crystal	symmetry	theory	calculated least direct gap [eV]
Cd3GeO5	P4/nmm, tetragonal	r²SCAN	1.02